Computed values

At the r2SCAN level, Sr3Al2Si2 (Immm) (remark: metallic, and in good metals electrons carry most of the heat) shows an electronic part of the thermal conductivity at 300 K derived from the electrical resistivity via the W–F law of 13 W m-1 K-1, a bulk-to-shear modulus ratio of 1.35, a longitudinal sound velocity of 5.37 km s⁻¹, a transverse sound velocity of 3.28 km s⁻¹, an average acoustic velocity of 3.62 km s⁻¹, a θ_Debye of 355 K and a κL,min of 0.72 W m-1 K-1.

According to r2SCAN, LaCoNi (Imma) has an electronic density of states near the Fermi level (within about 0.4 eV) of 0.849 states/eV per atom, a spin polarisation in the vicinity of the Fermi level of -17.68 % and a maximum local spin moment of 1.227 μ_B.

At the r2SCAN+U level, GdMgFe2O6 (P1) shows a net magnetization of 0.33 T.

At the r2SCAN level, Pd6Au5In (Immm) shows an average partial charge on palladium by Bader partitioning of -0.02 e, an average partial charge on gold by Bader partitioning of -0.15 e and an average partial charge on indium by Bader partitioning of 0.91 e.